Computed values

According to DFT (r2SCAN), P2TeO7 [P-1, #2] has a computed derivative of the band gap with respect to ln V of -0.08 eV and a computed dE_g^dir/d ln V of -0.45 eV.